Calculated properties

Within r²SCAN+U, InNpO4 in Cmmm, No. 65 is found to have an E above hull of 44 meV/atom and a volumetric mass density of 8.37 g cm⁻³.
Within DFT-r2SCAN, PdZnAl4 in I41/amd, No. 141 is found to have a position of the reflectivity dip of 610 nm and a dip reflectance of 38 %.
Within DFT-r2SCAN, NbCrB4 in Immm is found to have an optical dielectric constant (real part, 633 nm) of -6.8 and an imaginary permittivity ε″ at 633 nm of 23.
Within DFT-PBEsol, TiRu2Ni in I-4m2 is found to have an average volume per atom of 13.0 Å³/atom.
Within DFT-r2SCAN, ZnInP in R-3m, No. 166 is found to have a worst-axis ρ_0λ of 40.3 ×10⁻¹⁶ Ω m².
Within PET-OMAD-S (machine-learned potential), YScAlN3 in P3m1, No. 156 is found to have a VRH shear modulus G of 117.6 GPa, an aggregate Young's modulus Y (VRH) of 294.1 GPa, a stiffness matrix element C11 of 362.8 GPa, a stiffness matrix element C12 of 129.8 GPa, a stiffness matrix element C13 of 91.26 GPa and a stiffness matrix element C33 of 417.7 GPa.
GdBiO3 in Cm, No. 8 was studied in DFT-r2SCAN, where its absolute value of the spin moment μ_S at the Gd site (SOC included) equals 6.81 μB.
Within r²SCAN+U+rVV10, a (110) slab of (NH4)2VOF4 in Pna21, No. 33 (top layer H (out of NH2O), then NHO (out of NH2O) and HF, from the bulk band edges) is found to have a surface electron affinity of 2.86 eV.
N incorporated on the S sublattice in Tb3CuSnS7 in P63, No. 173 (Wyck. 2b, frac. coords. 1/3 2/3 0.81) was studied in r²SCAN with HSE06 band edges (remark: further charges may be stable), where its unpaired electron count at charge 0 equals 1 and its unpaired electron count at charge -1 equals 0.00.
Within DFT-HSE06, Sc on Hf's site next to interstitial H in HfZrO4 in Pc (an ordered alloy) is found to have a (+1/0) donor level above the valence band of 0.53 eV, a (+1/0) donor level below the conduction band of 5.05 eV, a (0/−2) transition level above the valence band of 4.22 eV and a (0/−2) transition level below the conduction band of 1.37 eV.
the interface of In0.125Ga0.875Sb with Al0.875Ga0.125Sb, pseudomorphic on InAs(001) was studied in HSE06 + SOC, where its CBM of the second layer relative to the first layer equals 0.457 eV, its VBM of the first layer relative to the second layer equals 0.433 eV, its calculated band gap of the first layer equals 0.468 eV and its calculated band gap of the second layer equals 1.358 eV.
Within HSE06 + SOC, CdSnSbP in Cc, No. 9 is found to have an intrinsic carrier concentration n_i at T = 300 K of 2.3e+13 per cm³, an intrinsic carrier concentration n_i at T = 600 K of 2e+16 per cm³ and an intrinsic carrier concentration n_i at T = 900 K of 2.9e+17 per cm³.
Within r²SCAN+U, SrWF5 in C2/c, No. 15 is found to have an average net Bader charge per Sr atom of 1.75 e, an average net Bader charge per W atom of 2.24 e and an average net Bader charge per F atom of -0.80 e.
LiPrPtSn in F-43m, No. 216 was studied in DFT-r2SCAN, where its average net Bader charge per Li atom equals 0.85 e, its average net Bader charge per Pr atom equals 1.38 e, its average net Bader charge per Pt atom equals -1.70 e and its average net Bader charge per Sn atom equals -0.53 e.
MgIn4Sn4 in I4/mmm, No. 139 was studied in DFT-r2SCAN, where its average volume per atom equals 26.2 Å³/atom.
Within r²SCAN+D3(BJ)-ATM, Li2SrSnTeSe3 in Cm (remark: doubtful: it includes the strain energy of another functional's geometry) is found to have an alloy formation enthalpy from the I-42m parent compounds Li2SrSnSe4 and Li2SrSnTe4 of 10.28 meV/atom.